Simulation summary

* triclinic BaBS3 (P1): DFT-r2SCAN lowest zone-center optical phonon frequency (negative if imaginary) 49.37 1/cm, average high-frequency dielectric constant 4.310, isotropically averaged refractive index n(λ → ∞) 2.076
* rhombohedral In6TeO12 (R-3): DFT-r2SCAN shear elastic modulus 65.8 GPa, Young's modulus E 175 GPa, Poisson coefficient 0.33, mass per unit volume 7.16 g/cm³, bulk modulus 171 GPa, A_U 0.60